At the PET-OMAD-S (machine-learned potential) level, KRbNbBr2I4 (C2) shows a conventional cell volume of 648.2 Å³, a number of atoms in the cell of 18 and a volume per atom of 36.01 Å³.

At the RPBE level, cubic Hf3N4 (I-43d) shows a conventional cell volume of 312.8 Å³ and a number of formula units Z of 4.

At the r2SCAN+rVV10 level, Hg3TlO2F3 (R-3m) shows a conventional cell volume (hexagonal axes, 27 atoms) of 445.2 Å³ and a volume per atom of 16.49 Å³.

At the PET-OMat-S (machine-learned potential) level, tetragonal YC2 shows a conventional cell volume of 83.77 Å³ and a number of formula units Z of 2.

According to MACE-MPA-0 (machine-learned potential), W (Im-3m) has a conventional cell volume (2 atoms) of 32.00 Å³.

According to r2SCAN+rVV10, Cu10PtCo (C2/m) has a conventional cell volume of 281.3 Å³ and a number of atoms in the cell of 24.

At the DFT (r2SCAN) level, CuNaTe (I4_1md) shows a conventional cell volume (12 atoms) of 293.8 Å³.

According to hybrid DFT (HSE06), HfRuFeGe (F-43m) has a conventional cell volume (16 atoms) of 225.8 Å³.

According to r2SCAN+rVV10, TiHfS2Se2 (Cm) has a conventional cell volume of 267.5 Å³, a number of formula units Z of 2 and a volume per atom of 22.29 Å³.

According to DFT (r2SCAN), Fe6Si2B (P-62m) has a conventional cell volume of 96.21 Å³, a number of atoms in the cell of 9 and a volume per atom of 10.69 Å³.

At the DFT-PBE level, Hg4Pt (Im-3m) shows a conventional cell volume of 257.8 Å³ and a number of formula units Z of 2.

At the DFT (LDA) level, AlGaS3 (R32) shows a conventional cell volume (hexagonal axes) of 515.4 Å³ and a number of atoms in the cell of 30.

According to DFT (r2SCAN), Li3PSSe3 (Cm) has a conventional cell volume (16 atoms) of 351.4 Å³ and a volume per atom of 21.96 Å³.

At the DFT (r2SCAN) level, TaCuSi (Pnma) shows a conventional cell volume of 165.1 Å³, a number of atoms in the cell of 12 and a volume per atom of 13.76 Å³.

According to r2SCAN+rVV10, IrH3F6 (Im-3) has a conventional cell volume of 1075 Å³, a number of atoms in the cell of 80 and a volume per atom of 13.44 Å³.

At the DFT (r2SCAN) level, YbHCl (P4/nmm) shows a conventional cell volume of 96.96 Å³ and a number of atoms in the cell of 6.

At the r2SCAN+rVV10 level, CsZr4N5 (R-3m) shows a conventional cell volume (hexagonal axes, 60 atoms) of 842.4 Å³.

According to PET-MAD-S 1.6 (machine-learned potential), AuAgZr6 (Pm-3) has a conventional cell volume of 168.8 Å³ and a number of atoms in the cell of 8.

At the SevenNet-0 (machine-learned potential) level, Sn3Si2 (Cm) shows a conventional cell volume (20 atoms) of 584.1 Å³ and a volume per atom of 29.20 Å³.

At the rigid-ion Morse (force field) level, ZrCaO3 (Cmcm) shows a conventional cell volume (20 atoms) of 254.1 Å³.

According to MACE-MPA-0 (machine-learned potential), double perovskite ErBa2SbO6 has a conventional cell volume (40 atoms) of 609.6 Å³ and a volume per atom of 15.24 Å³.

According to DFT-PBEsol, Zr2TiHfS8 (C222) has a conventional cell volume of 522.8 Å³, a number of atoms in the cell of 24 and a volume per atom of 21.78 Å³.

At the MACE-MPA-0 (machine-learned potential) level, Ga2PtLa (Cmcm) shows a conventional cell volume (Z = 4) of 346.8 Å³ and a volume per atom of 21.67 Å³.

At the DFT-PBEsol level, InB4As2P3 (R3m) shows a conventional cell volume (hexagonal axes) of 440.2 Å³ and a number of formula units Z of 3.

According to HSE12, LaPtAl4Ge2 (R-3m) has a conventional cell volume (hexagonal axes) of 489.6 Å³, a number of atoms in the cell of 24 and a volume per atom of 20.40 Å³.

At the DFT-PBE level, Al5BN6 (P3m1) shows a conventional cell volume of 118.9 Å³, a number of formula units Z of 1 and a volume per atom of 9.910 Å³.

At the r2SCAN+rVV10 level, Bi3Rh (Pnma) shows a conventional cell volume (16 atoms) of 432.5 Å³.

At the SevenNet-0 (machine-learned potential) level, Sn2Sc6O (Fm-3m) shows a conventional cell volume of 724.5 Å³ and a number of formula units Z of 4.

According to DFT-PBEsol, Hf2Re (I4/mmm) has a conventional cell volume (6 atoms) of 111.7 Å³ and a volume per atom of 18.62 Å³.

According to PET-OMAD-S (machine-learned potential), Hg3S2Se (P3m1) has a conventional cell volume (Z = 1) of 158.7 Å³.

At the DFT-PBEsol level, MoK2Cl6 (Fm-3m) shows a conventional cell volume of 919.7 Å³ and a number of formula units Z of 4.

At the r2SCAN+D3(BJ) level, Sb4Te3SeBr4 (P3m1) shows a conventional cell volume of 389.9 Å³ and a number of formula units Z of 1.